Simulation summary

Mn2Co2NiRhAl2 (P-4m2) | r²SCAN | mean imaginary part of the interband dielectric function from 800 to 2500 nm 21
molybdenum oxytetrafluoride (MoOF4) (I4, No. 79), (120) surface | r²SCAN | γ_surf 0.1 J m-2